| crystal | symmetry | method | result |
|---|---|---|---|
| tetragonal La$_2$Hf$_2$O$_5$S$_2$ | I4/mmm, no. 139 | r2SCAN meta-GGA | vibrational entropy at 50 K 20 J/(mol K); vibrational entropy at 100 K 74 J/(mol K); vibrational entropy at 200 K 185 J/(mol K); vibrational entropy at 298 K 270 J/(mol K); vibrational entropy at 600 K 443 J/(mol K); vibrational entropy at 1000 K 579 J/(mol K) |
| orthorhombic Sr$_3$Zn$_4$ | Immm, no. 71 | r2SCAN meta-GGA | convex hull distance ΔE$_{hull}$ 2 meV atom⁻¹; E$_{coh}$ per atom 1.83 eV per atom; density of states at the Fermi energy 0.90 per eV per atom; unrenormalised electronic heat capacity coefficient 14.91 mJ/(mol K²); density ρ 4.33 g/cm3 |